Computed values

formula, symmetry, method, result
TlCaVO4, P21/m, r2SCAN+rVV10, in-plane electron effective mass 3.6 m₀; DOS effective mass md* of the conduction band 5.3 m₀; 300 K effective density of conduction-band states NC 3.1e+20 per cm³; CB1–CB2 separation 0.02 eV; hole mass 1.4 m₀; intralayer hole effective mass 1.7 m₀
Ca(OH)Cl·4H2O, P-1, r2SCAN+rVV10, in-plane electron effective mass 0.49 m₀; DOS effective mass md* of the conduction band 0.51 m₀; 300 K effective density of conduction-band states NC 9.1e+18 per cm³; CB1–CB2 separation 2.08 eV; hole mass 5.8 m₀; intralayer hole effective mass 3.9 m₀
GdPoI, Pmmn, r2SCAN+rVV10, in-plane electron effective mass 1.2 m₀; DOS effective mass md* of the conduction band 2.1 m₀; 300 K effective density of conduction-band states NC 7.6e+19 per cm³; spacing of the two lowest conduction bands in the spin channel of the CBM 0.00 eV; hole mass 0.56 m₀; intralayer hole effective mass 0.38 m₀
SrYbI4, P2/m, r2SCAN+rVV10, in-plane electron effective mass 0.48 m₀; DOS effective mass md* of the conduction band 0.76 m₀; 300 K effective density of conduction-band states NC 1.7e+19 per cm³; CB1–CB2 separation 0.13 eV; valence band DOS mass 49 m₀; effective density of states in the valence band at room temperature 8.6e+21 per cm³
ScAlTe3, Ama2, r2SCAN+rVV10, in-plane electron effective mass 0.49 m₀; DOS effective mass md* of the conduction band 1.7 m₀; 300 K effective density of conduction-band states NC 5.4e+19 per cm³; CB1–CB2 separation 0.00 eV; hole mass 0.38 m₀; intralayer hole effective mass 0.27 m₀
Bi2InS4I, C2/m, r2SCAN+rVV10, in-plane electron effective mass 0.30 m₀; DOS effective mass md* of the conduction band 0.63 m₀; 300 K effective density of conduction-band states NC 1.3e+19 per cm³; CB1–CB2 separation 0.48 eV; hole mass 1.2 m₀; intralayer hole effective mass 0.87 m₀
Sb2OF8, C2/m, r2SCAN+rVV10, in-plane electron effective mass 0.58 m₀; DOS effective mass md* of the conduction band 0.76 m₀; 300 K effective density of conduction-band states NC 1.7e+19 per cm³; CB1–CB2 separation 2.62 eV; hole mass 3.8 m₀; intralayer hole effective mass 2.5 m₀
struvite-type KMgAsO4·6H2O, -, r2SCAN+rVV10, in-plane electron effective mass 0.52 m₀; DOS effective mass md* of the conduction band 0.52 m₀; 300 K effective density of conduction-band states NC 9.3e+18 per cm³; CB1–CB2 separation 1.14 eV; hole mass 27 m₀; intralayer hole effective mass 28 m₀
Hf2TiSe6, C2/m, r2SCAN+rVV10, in-plane electron effective mass 0.44 m₀; DOS effective mass md* of the conduction band 1.5 m₀; 300 K effective density of conduction-band states NC 4.5e+19 per cm³; CB1–CB2 separation 0.44 eV; hole mass 0.29 m₀; intralayer hole effective mass 0.20 m₀
C14H16MnN2O6, P21/c, r2SCAN+rVV10, in-plane electron effective mass 4.3 m₀; DOS effective mass md* of the conduction band 2.7 m₀; 300 K effective density of conduction-band states NC 1.1e+20 per cm³; spacing of the two lowest conduction bands in the spin channel of the CBM 0.00 eV; separation between the spin-up and spin-down conduction band minima 0.04 eV; hole mass 35 m₀
AgCd3Cl8, C2/m, r2SCAN+rVV10, in-plane electron effective mass 2.2 m₀; DOS effective mass md* of the conduction band 1.7 m₀; 300 K effective density of conduction-band states NC 5.4e+19 per cm³; spacing of the two lowest conduction bands in the spin channel of the CBM 3.38 eV; hole mass 2.1 m₀; intralayer hole effective mass 1.9 m₀
MgUCl6, C2/m, r2SCAN+rVV10, in-plane electron effective mass 9.8 m₀; DOS effective mass md* of the conduction band 11 m₀; 300 K effective density of conduction-band states NC 9.8e+20 per cm³; spacing of the two lowest conduction bands in the spin channel of the CBM 0.00 eV; separation between the spin-up and spin-down conduction band minima 0.82 eV; hole mass 16 m₀
NaPH2Se2, C2/m, r2SCAN+rVV10, in-plane electron effective mass 0.47 m₀; DOS effective mass md* of the conduction band 0.92 m₀; 300 K effective density of conduction-band states NC 2.2e+19 per cm³; CB1–CB2 separation 1.17 eV; hole mass 1.1 m₀; intralayer hole effective mass 0.83 m₀
C4H16In2N2S7Sb2, C2/c, r2SCAN+rVV10, in-plane electron effective mass 1.4 m₀; DOS effective mass md* of the conduction band 4.0 m₀; 300 K effective density of conduction-band states NC 2e+20 per cm³; CB1–CB2 separation 0.00 eV; hole mass 3.2 m₀; intralayer hole effective mass 3.0 m₀
YBr2F, Immm, r2SCAN+rVV10, in-plane electron effective mass 0.68 m₀; DOS effective mass md* of the conduction band 1.0 m₀; 300 K effective density of conduction-band states NC 2.7e+19 per cm³; CB1–CB2 separation 1.50 eV; hole mass 2.3 m₀; intralayer hole effective mass 2.0 m₀
AgSeCl4, C2/c, r2SCAN+rVV10, in-plane electron effective mass 0.67 m₀; DOS effective mass md* of the conduction band 1.6 m₀; 300 K effective density of conduction-band states NC 5.2e+19 per cm³; spacing of the two lowest conduction bands in the spin channel of the CBM 1.94 eV; hole mass 1.3 m₀; intralayer hole effective mass 0.85 m₀
Cu2TiSe3, P21/m, r2SCAN+rVV10, in-plane electron effective mass 0.57 m₀; DOS effective mass md* of the conduction band 1.8 m₀; 300 K effective density of conduction-band states NC 6.2e+19 per cm³; CB1–CB2 separation 0.03 eV; hole mass 1.0 m₀; intralayer hole effective mass 0.70 m₀
Tm2Te5O13, P-1, r2SCAN+rVV10, in-plane electron effective mass 1.5 m₀; DOS effective mass md* of the conduction band 1.3 m₀; 300 K effective density of conduction-band states NC 3.6e+19 per cm³; CB1–CB2 separation 0.19 eV; hole mass 2.3 m₀; intralayer hole effective mass 2.9 m₀
Pb2MnO2Cl2, C2/m, r2SCAN+U+rVV10, in-plane electron effective mass 0.39 m₀; DOS effective mass md* of the conduction band 0.84 m₀; 300 K effective density of conduction-band states NC 1.9e+19 per cm³; spacing of the two lowest conduction bands in the spin channel of the CBM 0.51 eV; hole mass 3.2 m₀; intralayer hole effective mass 2.9 m₀
BaPuO2(TeO3)2, C2/m, r2SCAN+rVV10, in-plane electron effective mass 4.1 m₀; DOS effective mass md* of the conduction band 7.1 m₀; 300 K effective density of conduction-band states NC 4.7e+20 per cm³; spacing of the two lowest conduction bands in the spin channel of the CBM 0.13 eV; separation between the spin-up and spin-down conduction band minima 0.46 eV; hole mass 16 m₀
LiMnI3, C2/m, r2SCAN+U+rVV10, in-plane electron effective mass 2.3 m₀; DOS effective mass md* of the conduction band 5.1 m₀; 300 K effective density of conduction-band states NC 2.9e+20 per cm³; spacing of the two lowest conduction bands in the spin channel of the CBM 0.02 eV; hole mass 2.0 m₀; intralayer hole effective mass 1.8 m₀
InTaOBr2Cl2, C2, r2SCAN+rVV10, in-plane electron effective mass 0.56 m₀; DOS effective mass md* of the conduction band 2.6 m₀; 300 K effective density of conduction-band states NC 1e+20 per cm³; CB1–CB2 separation 2.20 eV; hole mass 0.95 m₀; intralayer hole effective mass 0.65 m₀
C10H12CuN2O8S2, P21/c, r2SCAN+rVV10, in-plane electron effective mass 18 m₀; DOS effective mass md* of the conduction band 12 m₀; 300 K effective density of conduction-band states NC 9.9e+20 per cm³; spacing of the two lowest conduction bands in the spin channel of the CBM 0.00 eV; separation between the spin-up and spin-down conduction band minima 1.36 eV; hole mass 9.8 m₀
FeUCl6, C2/m, r2SCAN+U+rVV10, in-plane electron effective mass 16 m₀; DOS effective mass md* of the conduction band 6.7 m₀; 300 K effective density of conduction-band states NC 4.3e+20 per cm³; spacing of the two lowest conduction bands in the spin channel of the CBM 0.32 eV; separation between the spin-up and spin-down conduction band minima 0.91 eV; hole mass 23 m₀